DFT results

ScYSi2O7 (No. 5), absolute temperature 300 K by DFT-r2SCAN => cubic anharmonic force as a percentage of the harmonic force at classical thermal displacements 13, 4ph percentage of the scattering rate of heat-carrying modes 8, percent of lattice heat conduction due to interband phonon tunneling 4
Ga6Cs2Ge3S14 (No. 164) by r2SCAN+rVV10 => VBM-referenced center of mass of the occupied Ge 4s partial DOS -8.33 eV, number of electrons in occupied 4p states per Ge atom 2.1, number of electrons in occupied 3p states per S atom 4.6, VBM-referenced center of mass of the occupied S 3p partial DOS -3.00 eV
Ba6Li3I14 (No. 143) by r2SCAN+rVV10 => ⟨q_Bader⟩(Li) 0.89 e, ⟨q_Bader⟩(Ba) 1.45 e, ⟨q_Bader⟩(I) -0.82 e
hexagonal Zr(0001)/orthorhombic Sr2PdO3(001) interface by r2SCAN+rVV10 => smallest cross-interface atomic separation 2.02 angstrom, dipole-induced potential shift at the interface 1.72 eV
C7H6ClNO3S (No. 14) by r2SCAN+rVV10 => unsigned quadrupole coupling constant (QCC) of S 30.3 MHz, highest S NQR frequency 15.3 MHz, electric field gradient Vzz at Cl 37.0 ×10²¹ V/m², chlorine electric field gradient (EFG) asymmetry parameter 0.08, unsigned quadrupole coupling constant (QCC) of Cl 73.1 MHz, highest Cl NQR frequency 36.6 MHz
Pr5Si2O17Se3F (No. 2) by DFT-r2SCAN => effective mass mn* for electrons 2° away from the a axis 2.3 m_e, conduction-band effective mass 19° off the ac-plane normal 8.1 m_e
VCsOBr2Cl2 (No. 5) by DFT-PBEsol (remark: doubtful) => relative permittivity εr (electronic contribution, averaged over directions) 3.738, long-wavelength index of refraction (isotropic average) 1.933
CdZnTe2 (P3m1) by r2SCAN+rVV10 => crystallographic density Dx 5.354 g/cc, average nearest-neighbour interatomic distance 2.675 angstrom, a-axis length 4.463 angstrom, unit cell dimension c 15.57 angstrom, average distance from the Cd site to its 4 nearest neighbors 2.947 angstrom
CaCoPtSi2 (I-4m2) by WC (remark: doubtful: it includes the strain energy of another functional's geometry) => enthalpy of formation -0.8 eV per atom
Zn2AgCu3 (No. 12) by DFT-r2SCAN => PDOS(EF) of copper 3d orbitals per eV per atom of Cu 0.076, PDOS(EF) of silver 4d orbitals per eV per atom of Ag 0.036, PDOS(EF) of zinc 3d orbitals per eV per atom of Zn 0.006
CuNbTe2 (P21/m) by DFT-r2SCAN => rms vibrational amplitude of copper along a single axis at T = 0 K 0.047 angstrom, rms vibrational amplitude of niobium along a single axis at T = 0 K 0.037 angstrom, rms vibrational amplitude of tellurium along a single axis at T = 0 K 0.035 angstrom
In2B (No. 11) by DFT-r2SCAN => theoretical E_gap 0.0 eV
Ti4ZnRh (P4/nmm), +0.75% uniaxial strain along [110] by DFT-r2SCAN => volume per atom 16 Å³ per atom
(100)-oriented CoHf2 surface (No. 140) by DFT-r2SCAN => surface formation energy 2.1 J m-2
TiTaNi (Fmmm) by DFT-r2SCAN => number of electrons in occupied 3d states per Ti atom 2.9, occupied Ti 3d band centre relative to EF -1.60 eV, number of electrons in occupied 5d states per Ta atom 4.2, occupied Ta 5d band centre relative to EF -2.08 eV, number of electrons in occupied 3d states per Ni atom 8.7, occupied Ni 3d band centre relative to EF -2.77 eV
K5H4Cl (No. 166) by DFT-r2SCAN => NN K–H separation 2.87 angstrom, NN K–Cl separation 3.07 angstrom